{"formula": "Al1 Fe6 V1", "sg": "P4/mmm, #123", "xc": "DFT (r2SCAN)", "ε′(633 nm)": 2.8, "imaginary part of the relative permittivity at 633 nm": 22}
{"formula": "ordered Hg0.25Cd0.75Cl2", "sg": "R-3m, #166", "case": "V_Cd defect", "xc": "r2SCAN+rVV10 with HSE06 band edges", "(+/0) charge transition level above the VBM [eV]": 0.52, "(+/0) charge transition level below the CBM [eV]": 3.26, "(-/2-) charge transition level above the VBM [eV]": 1.90, "(-/2-) charge transition level below the CBM [eV]": 1.88}